Computed values

With DFT (r2SCAN), we obtain for PbTcO4Cl in Pmn21 an energy above hull of 0.0 meV/atom, a cohesive energy of 4.61 eV/atom, a density of 5.55 g/cm³ and a formation energy with spin-orbit coupling of -1.457 eV/atom.